Simulation summary

At the HSE level, Al3Cu7(100) [C2/m] (thickness t = 6.4 Å) (remark: doubtful: it includes the strain energy of another functional's geometry) shows a surface energy of 1.65 J/m2.
According to HSE03, Al3Co2Ir [P4/mmm] has a net magnetic moment of 0.21 μB/atom.
At the MACE-MPA-0 (machine-learned potential) level, In7Pd3 [Im-3m] (+2.4% strain along [001], no Poisson relaxation) shows an energy relative to the unstrained cell of 4.417 meV/atom and a uniaxial stress, positive in tension of 2.568 GPa.
At the r²SCAN level, NbHfB4 [Immm] shows a resistivity times mean free path along worst axis of 10.9 ×10⁻¹⁶ Ω m².